Simulation summary

| Formula | Symmetry | Theory | Result |
|---|---|---|---|
| monoclinic Ba8In8O19 | Cm, monoclinic | r²SCAN shifted to the HSE06 gap | zero-frequency electronic refractive index 2.04; optical permittivity ε_opt 4.17; refractive index at 589 nm 2.14; long-wavelength refractive-index anisotropy 0.059; refractive-index anisotropy at 589 nm 0.094; direct optical absorption onset E_onset at 1 μm⁻¹ 2.80 eV |
| orthorhombic Sr(VO)2(AsO4)2 | P212121, orthorhombic | r²SCAN+U shifted to the HSE06 gap | zero-frequency electronic refractive index 1.94; optical permittivity ε_opt 3.76; refractive index at 589 nm 2.00; long-wavelength refractive-index anisotropy 0.104; refractive-index anisotropy at 589 nm 0.134; Abbe value 18 |
| tetragonal Ba3SnO5 | I4/mcm, tetragonal | r²SCAN shifted to the HSE06 gap | zero-frequency electronic refractive index 1.92; optical permittivity ε_opt 3.70; refractive index at 589 nm 1.96; long-wavelength refractive-index anisotropy 0.006; refractive-index anisotropy at 589 nm 0.006; Abbe value 31 |
| orthorhombic Tl2BaI4 | Cmmm, orthorhombic | r²SCAN shifted to the HSE06 gap + spin-orbit coupling | zero-frequency electronic refractive index 2.18; optical permittivity ε_opt 4.74; refractive index at 589 nm 2.37; long-wavelength refractive-index anisotropy 0.060; refractive-index anisotropy at 589 nm 0.082; direct optical absorption onset E_onset at 1 μm⁻¹ 2.45 eV |
| trigonal Ba3Mg2Cu2Sb4 | P-3m1, trigonal | r²SCAN+rVV10 shifted to the HSE06 gap | zero-frequency electronic refractive index 3.25; optical permittivity ε_opt 10.6; refractive index at 589 nm 4.31; long-wavelength refractive-index anisotropy 0.298; refractive-index anisotropy at 589 nm 0.176; direct optical absorption onset E_onset at 1 μm⁻¹ 1.38 eV |
| Cr3O4 | I41/amd | r²SCAN+U shifted to the HSE06 gap | zero-frequency electronic refractive index 2.26; optical permittivity ε_opt 5.11; refractive index at 589 nm 2.38; long-wavelength refractive-index anisotropy 0.002; refractive-index anisotropy at 589 nm 0.009; Abbe value 12 |
| orthorhombic Cs2VSe3 | Cmcm, orthorhombic | r²SCAN+rVV10 shifted to the HSE06 gap | zero-frequency electronic refractive index 2.46; optical permittivity ε_opt 6.08; refractive index at 589 nm 2.62; long-wavelength refractive-index anisotropy 0.421; refractive-index anisotropy at 589 nm 0.253; direct optical absorption onset E_onset at 1 μm⁻¹ 1.51 eV |
| trigonal Cs3ICl2 | P-3m1, trigonal | r²SCAN+rVV10 shifted to the HSE06 gap | zero-frequency electronic refractive index 1.64; optical permittivity ε_opt 2.68; refractive index at 589 nm 1.66; long-wavelength refractive-index anisotropy 0.008; refractive-index anisotropy at 589 nm 0.009; Abbe value 35 |
| orthorhombic AgScSnS4 | Imma, orthorhombic | r²SCAN shifted to the HSE06 gap | zero-frequency electronic refractive index 2.76; optical permittivity ε_opt 7.62; refractive index at 589 nm 2.95; long-wavelength refractive-index anisotropy 0.085; refractive-index anisotropy at 589 nm 0.122; direct optical absorption onset E_onset at 1 μm⁻¹ 1.03 eV |
| TlBiMnCl6 | P-31c | r²SCAN+U+rVV10 shifted to the HSE06 gap | zero-frequency electronic refractive index 1.95; optical permittivity ε_opt 3.80; refractive index at 589 nm 2.02; long-wavelength refractive-index anisotropy 0.031; refractive-index anisotropy at 589 nm 0.035; Abbe value 20 |
| tetragonal Tl2PbCl2F2 | I4/mmm, tetragonal | r²SCAN+rVV10 shifted to the HSE06 gap | zero-frequency electronic refractive index 2.02; optical permittivity ε_opt 4.09; refractive index at 589 nm 2.10; long-wavelength refractive-index anisotropy 0.153; refractive-index anisotropy at 589 nm 0.180; Abbe value 18 |
| orthorhombic CaAg2HfF8 | Pmmm, orthorhombic | r²SCAN shifted to the HSE06 gap | zero-frequency electronic refractive index 1.59; optical permittivity ε_opt 2.53; refractive index at 589 nm 1.60; long-wavelength refractive-index anisotropy 0.007; refractive-index anisotropy at 589 nm 0.008; Abbe value 67 |
| triclinic OsClF3 | P-1, triclinic | r²SCAN+rVV10 shifted to the HSE06 gap | zero-frequency electronic refractive index 2.20; optical permittivity ε_opt 4.83; refractive index at 589 nm 2.42; long-wavelength refractive-index anisotropy 0.627; refractive-index anisotropy at 589 nm 0.947; direct optical absorption onset E_onset at 1 μm⁻¹ 2.34 eV |
| RbKPaBr6 | P-31c | r²SCAN+rVV10 shifted to the HSE06 gap | zero-frequency electronic refractive index 1.64; optical permittivity ε_opt 2.70; refractive index at 589 nm 1.67; long-wavelength refractive-index anisotropy 0.008; refractive-index anisotropy at 589 nm 0.009; Abbe value 39 |
| rhombohedral CrZr6I12 | R-3, rhombohedral | r²SCAN+rVV10 shifted to the HSE06 gap | zero-frequency electronic refractive index 2.69; optical permittivity ε_opt 7.22; refractive index at 589 nm 3.10; long-wavelength refractive-index anisotropy 0.024; refractive-index anisotropy at 589 nm 0.072; direct optical absorption onset E_onset at 1 μm⁻¹ 1.77 eV |
| trigonal WMo3Se2S6 | P3m1, trigonal | r²SCAN+rVV10 shifted to the HSE06 gap | zero-frequency electronic refractive index 3.49; optical permittivity ε_opt 12.2; refractive index at 589 nm 4.45; long-wavelength refractive-index anisotropy 0.778; refractive-index anisotropy at 589 nm 1.737; direct optical absorption onset E_onset at 1 μm⁻¹ 1.94 eV |